Calculated properties

Crystal, Space group, Theory, Remark, Result
Zn7S3Se2Te2, Imm2, Stillinger-Weber (force field), -, cell volume V (Z = 2) 650.5 Å³; volume per atom 23.23 Å³
WAs2, I4/mmm, r²SCAN+D3(BJ), -, volume of the unit cell 108.8 Å³; number of atoms in the cell 6
Ca3AgIn2, P4/mmm, DFT-r2SCAN, -, volume of the conventional unit cell 163.3 Å³; number of atoms in the cell 6; volume per atom 27.22 Å³
SrPt2O4, P4_2/mmc, DFT-r2SCAN, -, conventional cell volume (Z = 2) 209.3 Å³
Mg3WN4, C2/m, DFT-r2SCAN, -, unit-cell volume 385.9 Å³; number of formula units Z 4
MgTi2Cu3, P4/mmm, SOGGA, -, unit cell volume 86.09 Å³; number of formula units Z 1; volume per atom 14.35 Å³
Ba2Ca4HfO8, I4/mmm, r²SCAN+rVV10, -, cell volume V (30 atoms) 504.4 Å³
Heusler FeCo2Sn, -, r²SCAN+rVV10, -, unit cell volume (Z = 4) 209.8 Å³; volume per atom 13.11 Å³
phosphorus oxybromide, Pnma, r²SCAN+D4, -, volume of the conventional unit cell (Z = 4) 589.6 Å³
TaSbO5, Pm, DFT (LDA), doubtful, unit cell volume (Z = 1) 94.74 Å³
Mg2BiN, P6_3/mmc, DFT-r2SCAN, -, volume of the conventional unit cell (Z = 2) 140.3 Å³
Mg2Ga4O2S5Cl2, P-3m1, r²SCAN+rVV10, -, conventional cell volume (30 atoms) 558.6 Å³; volume per atom 18.62 Å³